Ag2CdSiTeSe3 (space group Cm), Li dopant on a Cd site, at the defect's most favorable μ limit
functional: r²SCAN+rVV10 with HSE06 band edges
remark: further charges may be stable
defect formation energy with EF halfway between the VBM and CBM: 0.06 eV

KRhTe2 (space group P-3m1)
functional: r²SCAN shifted to the HSE06 gap+SOC
long-wavelength refractive index: 3.49
electronic part of the relative permittivity (εel): 12.1
real part of the complex refractive index at 589 nm: 3.92
Δn(λ → ∞): 0.837
birefringence value (Δn) at λ = 589 nm: 1.496
threshold energy for direct absorption of 1 per micrometer: 1.38 eV

Sr6Bi2SbI3 (space group C2/m)
functional: r²SCAN+rVV10
formation energy relative to the convex hull: 13 meV per atom
cohesive energy Ec: 3.50 eV atom⁻¹
theoretical density: 5.01 g/cm^3
ΔHf (incl. SOC): -1.490 eV atom⁻¹

NiScS2 (space group P3m1)
functional: r²SCAN
formation energy from the elements: -1.43 eV atom⁻¹